DFT results

compound & symmetry & functional & ⟨mh*⟩ [m_0] \\
\hline
PbBI5 & I-4 & r²SCAN+rVV10, averaged at 300 K & 0.40 \\
LiYNiSn & F-43m & r²SCAN+rVV10, averaged at 300 K & 0.34 \\
CrS & C2/c & r²SCAN, averaged at 300 K & 1.06 \\
B3AsP2 & R3m & r²SCAN, averaged at 300 K & 0.382 \\